Ti6ZnTe2 (titanium zinc telluride) (P-62m, No. 189)
functional: AM05
atomic volume: 17 Å3/atom

Rh-Pt-Ga compound Rh5Pt4Ga4 (I4/m, No. 87)
functional: DFT (r2SCAN)
atomic volume: 14 Å3/atom

TiMoN2 (titanium molybdenum nitride) (P63/mmc, No. 194)
functional: DFT (r2SCAN)
atomic volume: 10 Å3/atom

Sn13Te10S3 (R3, No. 146)
functional: r²SCAN+rVV10
atomic volume: 30 Å3/atom